monoclinic Pd₂BaS₄ (P2₁/m), H interstitial (Hᵢ), growth conditions most conducive to defect formation by r2SCAN with HSE06 band edges (remark: further charges may be stable) -> formation energy for E_F in the middle of the band gap 1.10 eV
monoclinic Ti₃Bi₄O₁₂, N atom occupying an O lattice site (N_O), Wyckoff 2a (0.36, 0.48, 1.0), at the chemical potential limit that most favors the defect by r2SCAN with HSE06 band edges -> formation energy for E_F in the middle of the band gap 2.74 eV